Ti$_{2}$Ni$_{12}$Si$_{7}$ in P$\bar{3}$ by PBEsol → volume of the unit cell 245.4 Å³, number of formula units Z 1, volume per atom 11.69 Å³
TaAlB$_{4}$ in Pmmm by MACE-MPA-0 (machine-learned potential) → volume of the unit cell (6 atoms) 53.16 Å³
SiGe in R$\bar{3}$m by LDA → cell volume V (hexagonal axes) 251.4 Å³, number of atoms in the cell 12
ReO$_{2}$F in Imma by vdW-DF-cx → volume of the unit cell (16 atoms) 225.6 Å³, volume per atom 14.10 Å³
cobaltite (CoAsS) by PBEsol → volume of the conventional unit cell 166.4 Å³, number of formula units Z 4
orthorhombic CaHfO$_{3}$ by r²SCAN → conventional cell volume 253.8 Å³, number of formula units Z 4
TiNb$_{2}$B$_{4}$ in Immm by PBEsol → unit cell volume (14 atoms) 140.3 Å³
TiVGe in P$\bar{6}$2m by r²SCAN → unit cell volume (Z = 3) 137.4 Å³
wurtzite MgTe in P6$_{3}$mc by r²SCAN+rVV10 → conventional cell volume (Z = 2) 133.7 Å³
Cd$_{4}$ZnS$_{3}$Se$_{2}$ in Imm2 by LDA → cell volume V (20 atoms) 485.1 Å³, volume per atom 24.26 Å³
TiAl$_{3}$O$_{6}$ in R3 by SevenNet-l3i5 (machine-learned potential) → unit cell volume (hexagonal axes) 278.4 Å³, number of formula units Z 3
Na$_{2}$AgAuS$_{2}$ in P$\bar{6}$m2 by MACE-MPA-0 (machine-learned potential) → volume of the conventional unit cell (6 atoms) 131.6 Å³
CuTe in P6$_{3}$mc by PBEsol → conventional cell volume (12 atoms) 289.8 Å³
NaCa$_{3}$RuO$_{6}$ in R$\bar{3}$c by r²SCAN → cell volume (hexagonal axes, Z = 6) 817.7 Å³
K$_{10}$MgSc$_{8}$GeS$_{20}$ in P2/m by HSE06 → volume of the unit cell (40 atoms) 915.6 Å³
SrHF in P4/nmm by SevenNet-l3i5 (machine-learned potential) → unit-cell volume 98.61 Å³, number of atoms in the cell 6